We ran r2SCAN meta-GGA on ScNbMo4 in F-43m, No. 216 and found that its interband ε2 (3 eV) is 24 and its interband ε2 (5 eV) is 16.
When AgAu5Al4 in Immm is calculated with r2SCAN meta-GGA, the interband ε2 (0.5 eV) is 124, the interband ε2 (0.75 eV) is 57, the interband ε2 (1 eV) is 36, the interband ε2 (1.25 eV) is 29, the interband ε2 (1.5 eV) is 25 and the interband ε2 (2 eV) is 24.
We ran r2SCAN meta-GGA on SrPdPt2Si2 in P-3m1, No. 164 and found that its interband ε2 (3 eV) is 8.9 and its interband ε2 (5 eV) is 6.4.
When Y4TiRh5 in P4/mmm is calculated with r2SCAN meta-GGA, the interband ε2 (0.5 eV) is 106, the interband ε2 (0.75 eV) is 61, the interband ε2 (1 eV) is 33, the interband ε2 (1.25 eV) is 21, the interband ε2 (1.5 eV) is 16 and the interband ε2 (2 eV) is 10.
We ran r2SCAN meta-GGA on Ru3Pt5 in P4/mmm, No. 123 and found that its interband ε2 (0.5 eV) is 217, its interband ε2 (0.75 eV) is 113, its interband ε2 (1 eV) is 81, its interband ε2 (1.25 eV) is 55, its interband ε2 (1.5 eV) is 42 and its interband ε2 (2 eV) is 30.
We ran r2SCAN meta-GGA on Ca3Pd3Au in Cmcm, No. 63 and found that its interband ε2 (0.5 eV) is 52, its interband ε2 (0.75 eV) is 33, its interband ε2 (1 eV) is 37, its interband ε2 (1.25 eV) is 20, its interband ε2 (1.5 eV) is 16 and its interband ε2 (2 eV) is 12.
We ran r2SCAN meta-GGA on Y4RhSe2S in P2/m, No. 10 and found that its interband ε2 (0.5 eV) is 45, its interband ε2 (0.75 eV) is 24, its interband ε2 (1 eV) is 11, its interband ε2 (1.25 eV) is 6.0, its interband ε2 (1.5 eV) is 4.0 and its interband ε2 (2 eV) is 4.4.
We ran r2SCAN meta-GGA on La4NbN5 in I4 and found that its interband ε2 (0.5 eV) is 33, its interband ε2 (0.75 eV) is 11, its interband ε2 (1 eV) is 7.2, its interband ε2 (1.25 eV) is 5.1, its interband ε2 (1.5 eV) is 4.1 and its interband ε2 (2 eV) is 1.7.
When Sc4MgIr5 in P4/mmm is calculated with r2SCAN meta-GGA, the interband ε2 (0.5 eV) is 49, the interband ε2 (0.75 eV) is 53, the interband ε2 (1 eV) is 59, the interband ε2 (1.25 eV) is 34, the interband ε2 (1.5 eV) is 25 and the interband ε2 (2 eV) is 13.
When Mg6AgAu5 in Cmmm, No. 65 is calculated with r2SCAN meta-GGA, the interband ε2 (0.5 eV) is 45, the interband ε2 (0.75 eV) is 25, the interband ε2 (1 eV) is 21, the interband ε2 (1.25 eV) is 25, the interband ε2 (1.5 eV) is 31 and the interband ε2 (2 eV) is 13.
We ran r2SCAN meta-GGA on RhPt3Al2 in Pmc21, No. 26 and found that its interband ε2 (3 eV) is 12 and its interband ε2 (5 eV) is 6.7.
We ran r2SCAN meta-GGA on VWMo14 in Cmmm, No. 65 and found that its interband ε2 (3 eV) is 24 and its interband ε2 (5 eV) is 20.